First-principles data

When Fe3Ni4Pt [Pmma] is calculated with DFT (r2SCAN), the unscreened plasma frequency is 4.82 eV, the root mean square (RMS) electron velocity on the Fermi surface is 4.44 ×10⁵ m/s, the ρ·λ is 13.4 ×10⁻¹⁶ Ω m², the smallest principal plasma frequency is 4.73 eV, the maximum plasma energy ħω_p is 4.98 eV and the ρλ product along the best axis is 12.1 ×10⁻¹⁶ Ω m².
We ran DFT (r2SCAN) on monoclinic NbWSi₄ [C2/m, monoclinic] and found that its unscreened plasma frequency is 4.22 eV, its root mean square (RMS) electron velocity on the Fermi surface is 6.21 ×10⁵ m/s, its ρ·λ is 17.8 ×10⁻¹⁶ Ω m², its smallest principal plasma frequency is 3.16 eV, its maximum plasma energy ħω_p is 4.74 eV and its ρλ product along the best axis is 14.9 ×10⁻¹⁶ Ω m².
When tetragonal HfPd₅Zn [P4/mmm, tetragonal] is calculated with DFT (r2SCAN), the unscreened plasma frequency is 4.55 eV, the root mean square (RMS) electron velocity on the Fermi surface is 6.16 ×10⁵ m/s, the ρ·λ is 15.2 ×10⁻¹⁶ Ω m², the smallest principal plasma frequency is 4.55 eV, the maximum plasma energy ħω_p is 4.56 eV and the ρλ product along the best axis is 15.1 ×10⁻¹⁶ Ω m².
When orthorhombic La₂Pd₂Ge [Immm, orthorhombic] is calculated with DFT (r2SCAN), the unscreened plasma frequency is 2.47 eV, the root mean square (RMS) electron velocity on the Fermi surface is 4.53 ×10⁵ m/s, the ρ·λ is 38.5 ×10⁻¹⁶ Ω m², the smallest principal plasma frequency is 2.19 eV, the maximum plasma energy ħω_p is 2.82 eV and the ρλ product along the best axis is 31.9 ×10⁻¹⁶ Ω m².